First-principles data

tetragonal HoOBr [P4/nmm, #129] by DFT (PBE) (remark: 4f moments left out) → net magnetic moment μ 0.00 μ_B/atom
monoclinic lithium strontium indium phosphide LiSrInP₂ [P2₁/c, #14] by DFT (PBE) → net magnetic moment μ 0.00 μ_B/atom